DFT results

NiPd$_7$ [Fm$\bar{3}$m, #225] was studied in r2SCAN meta-GGA, where its unit-cell volume (Z = 4) equals 465.0 Å³ and its volume per atom equals 14.53 Å³.
alpha-zinc phosphide [P4$_2$/nmc, #137] was studied in PET-MAD (a learned potential that was trained on r²SCAN), at its own relaxed structure and not DFT's, where its unit-cell volume equals 728.8 Å³ and its number of formula units Z equals 8.
Within r²SCAN+rVV10, Mg6Be24Se25S5 [Pm] is found to have a unit-cell volume of 1039 Å³ and a number of formula units Z of 1.
Within r²SCAN+rVV10, Na$_2$Mn$_3$Cl$_8$ [R$\bar{3}$m, #166] is found to have a unit-cell volume (hexagonal axes) of 912.6 Å³ and a number of formula units Z of 3.